Computed values

Within r²SCAN+D4, NbZrSi2P5 [R3m] (remark: the magnetic order is undecided) is found to have a net moment of 0.05 μB per atom.

Within r²SCAN+U, potassium scandium chromium oxide (K2ScCrO4) [P2/m] is found to have a net moment of 0.00 μB per atom.

Within r²SCAN+rVV10, Zr2Ir [I4/mcm] is found to have a net moment of 0.00 μB per atom.

intermetallic La2Y5 [C2/c] was studied in DFT (r2SCAN), where its net moment equals 0.00 μB per atom.

L10 NiFe [P4/mmm] was studied in DFT-PBEsol, where its net moment equals 1.60 μB per atom. Measurements on Fe0.5Ni0.5 (alloy, Fm-3m) find a saturation moment per atom of 1.56 μB (single crystal, 300 K, disordered, volume magnetization).

Within DFT (r2SCAN), V3CrAl2 [Cmmm] is found to have a net moment of 0.00 μB per atom.

gallium molybdenum telluride (GaMo4Te8) [F-43m] was studied in r²SCAN+rVV10, where its net moment equals 0.08 μB per atom.

La3Sb2S [P-3m1] was studied in DFT (r2SCAN), where its net moment equals 0.00 μB per atom.

Within DFT (r2SCAN), scandium selenide (Sc2Se) [Pnma] is found to have a net moment of 0.14 μB per atom.

Within r²SCAN+U, Fe7MnSr7BaO24 [R3m] is found to have a net moment of 0.78 μB per atom.

Within OFR2, intermetallic Co2Cu4AgAl [Pmm2] is found to have a net moment of 0.26 μB per atom.

Within r²SCAN+U, CaFeSnF6 [P42nm] is found to have a net moment of 0.44 μB per atom.

RuF2Br2 [Cmmm] was studied in rVV10+SOC (remark: not the ground state), where its net moment equals 0.40 μB per atom.

Within r²SCAN+rVV10, copper aluminum tin oxide (CuAlSn2O6) [P42/mnm] is found to have a net moment of 0.00 μB per atom.

Within DFT (r2SCAN), K2ZnSi [Cmcm] is found to have a net moment of 0.00 μB per atom.

ScSbNi2O6 [R3] was studied in PBEsol+U (remark: not the ground state), where its net moment equals 0.40 μB per atom.